We ran r2SCAN on UCo2In [Fm-3m] (remark: doubtful) and found that its volume of the unit cell (Z = 4) is 268.0 Å³ and its volume per atom is 16.75 Å³.
We ran MACE-MPA-0 (machine-learned potential) on Mg3CuZn2O6 [Cm, #8] and found that its unit cell volume is 294.2 Å³ and its number of formula units Z is 2.
We ran GFN1-xTB (tight binding) on Ga2Al2P3As [Pm, #6] and found that its volume of the conventional unit cell (16 atoms) is 352.6 Å³ and its volume per atom is 22.03 Å³.
When CuAuSn [P63/mmc] is calculated with r2SCAN, the volume of the conventional unit cell (Z = 2) is 107.6 Å³.
When CoGaGe [Pnma, #62] is calculated with PBEsol, the unit cell volume (Z = 4) is 171.4 Å³.
When Hf5TaW2C8 [P2/m, #10] is calculated with HSE06, the cell volume V is 185.5 Å³ and the number of formula units Z is 1.
When TiMnIrSn [F-43m, #216] is calculated with r2SCAN, the cell volume V (16 atoms) is 237.7 Å³ and the volume per atom is 14.86 Å³.
When stannous oxide [Fm-3m, #225] is calculated with LDA, the unit cell volume is 125.3 Å³ and the number of atoms in the cell is 8.
When RhCo2Ni [P4/mmm, #123] is calculated with PET-OMat-S (machine-learned potential), the unit-cell volume (4 atoms) is 47.01 Å³.
We ran r2SCAN on K2NiH4 [I4/mmm, #139] and found that its volume of the conventional unit cell is 241.6 Å³ and its number of atoms in the cell is 14.
When Ti6InBi [Pm-3, #200] is calculated with PBEsol, the unit-cell volume is 141.6 Å³, the number of atoms in the cell is 8 and the volume per atom is 17.70 Å³.
When Be3Hg5S6Se2 [P3m1, #156] is calculated with HSE06, the unit cell volume (16 atoms) is 353.1 Å³.
When Ca8AlSn2 [Immm, #71] is calculated with r2SCAN, the unit cell volume is 697.4 Å³ and the number of formula units Z is 2.
We ran HSE06 on YGaCO [R-3m, #166] and found that its volume of the unit cell (hexagonal axes, 24 atoms) is 326.1 Å³.
When Na4MgBi2 [R3m, #160] is calculated with r2SCAN+rVV10, the unit cell volume (hexagonal axes) is 591.1 Å³, the number of formula units Z is 3 and the volume per atom is 28.15 Å³.
When Hf2Fe4InAs [R-3m] is calculated with PBE, the volume of the conventional unit cell (hexagonal axes) is 342.8 Å³ and the number of formula units Z is 3.
When Cu4AuIn [C2/m, #12] is calculated with r2SCAN, the unit-cell volume (12 atoms) is 169.4 Å³.
We ran r2SCAN on LiSc2Ru [Fm-3m, #225] and found that its unit cell volume (16 atoms) is 277.1 Å³.
We ran PBE on Ho3NbO7 [Cm, #8] and found that its unit-cell volume is 294.8 Å³ and its number of atoms in the cell is 22.
When HgIn2Se2Te2 [C2, #5] is calculated with PBEsol, the cell volume is 440.4 Å³ and the number of atoms in the cell is 14.
We ran LDA on Cs2ZnO2 [I4/mmm, #139] and found that its volume of the unit cell is 244.4 Å³ and its number of atoms in the cell is 10.
We ran PET-OMat-S (machine-learned potential) on Cd3ZnSSe3 [R3m] and found that its unit-cell volume (hexagonal axes) is 654.4 Å³ and its number of formula units Z is 3.
We ran r2SCAN+D4 on Hf2GeN2I4 [Amm2, #38] and found that its unit cell volume (18 atoms) is 502.7 Å³.
We ran LDA on orthorhombic GeS [Pnma] and found that its unit-cell volume is 152.9 Å³ and its number of atoms in the cell is 8.